{"compound": "Nb3N", "space_group": "No. 62", "method": "r2SCAN", "L*": 80, "a*": 0.00, "yellowness (b*)": 1, "chroma in the CIE L*a*b* colour space": 1}
{"compound": "Ti4Au3Al2", "space_group": "C2/m", "method": "r2SCAN", "K0 [GPa]": 128}
{"compound": "AgCd2AlTe4", "space_group": "No. 121", "method": "HSE06", "E_f [eV atom⁻¹]": -0.54}
{"compound": "K2SrSnS4", "space_group": "No. 121", "system": "-4.5% biaxial strain in the (001) plane", "method": "PBEsol", "wavenumber of the lowest-lying optical phonon at the Brillouin zone centre (negative if imaginary) [1/cm]": 77.30, "⟨ε∞⟩": 5.158, "directionally averaged long-wavelength refractive index": 2.271, "signed birefringence (nε − nω)": 0.074}
{"compound": "K3Au3Sb2", "space_group": "No. 166", "system": "Ba at the Au position", "method": "HSE06", "remark": "further charges may be stable", "charge-state transition level (+/0) referenced to the VBM [eV]": 1.38, "charge-state transition level (+/0) under the CBM [eV]": 0.01}
{"compound": "Ag3InGa3", "space_group": "P63/mmc", "method": "r2SCAN", "Ag-site Vzz [×10²¹ V/m²]": 1.21, "Ag quadrupolar asymmetry parameter ηQ": 0.92, "In-site Vzz [×10²¹ V/m²]": -8.12, "In quadrupolar asymmetry parameter ηQ": 0.00, "modulus of the indium nuclear quadrupole coupling e²Qq/h [MHz]": 152, "maximum indium nuclear quadrupole resonance (NQR) frequency [MHz]": 25.3}
{"compound": "YScInGa", "space_group": "No. 99", "method": "r2SCAN", "C_abs/V of a small sphere in water (400–700 nm) [μm²/μm³]": 14, "C_abs/V of a small sphere in water (700–1350 nm) [μm²/μm³]": 4.4}
{"compound": "BiTiNbO6", "space_group": "No. 1", "method": "GW (G0W0@r2SCAN)", "theoretical bandgap [eV]": 4.11}
{"compound": "Hf5ZrN3", "space_group": "No. 12", "method": "r2SCAN", "theoretical bandgap [eV]": 0.00}
{"compound": "Ga3AlN4(010)", "space_group": "No. 6", "system": "top layer GaAlN2, then Ga2N2, from the bulk band edges", "method": "r2SCAN", "surface ionisation energy [eV]": 5.98}
{"compound": "SrOs2O6", "space_group": "No. 162", "method": "HSE06", "theoretical bandgap [eV]": 2.36}
{"compound": "V(110) deposited on Cs2GeF6(110), coincidence cell 3", "method": "r2SCAN+rVV10 with HSE06 band edges", "remark": "this method failed a lab check: a barrier's change between two metals on one substrate", "n-type Schottky barrier [eV]": 1.55, "p-type Schottky barrier [eV]": 7.25}
{"compound": "Li4ZrTiO6", "space_group": "C2", "method": "r2SCAN with spin–orbit coupling", "r2SCAN gap with SOC [eV]": 3.85}
{"compound": "K4BiTa3O12", "space_group": "Im-3m", "method": "HSE06", "theoretical band gap with SOC [eV]": 2.35}
{"compound": "Cd3SnS4", "space_group": "No. 121", "method": "PBEsol", "wavenumber of the lowest-lying optical phonon at the Brillouin zone centre (negative if imaginary) [1/cm]": 41.15, "⟨ε∞⟩": 7.082, "directionally averaged long-wavelength refractive index": 2.661}
{"compound": "BaIr2B2(103)", "space_group": "No. 139", "system": "top layer Ir, then B", "method": "r2SCAN", "direction-averaged surface stress (tensile positive) [N/m]": -0.7}